Computed values

Calculations on Sr₄Mg₂Sb₃As (Cm) with mBEEF yield a ΔHf of -1.06 eV per atom.

Calculations on Ti2N2S (P-3m1) with TM yield a ΔHf of -1.46 eV per atom.

Calculations on Rb2KCu3Sb2 (R-3m) with PBEsol+D3(BJ) (remark: doubtful: it includes the strain energy of another functional's geometry) yield a ΔHf of -0.07 eV per atom.

With r2SCAN+U+rVV10, we obtain for Ti3SBr7 (P3m1) a ΔHf of -1.43 eV per atom.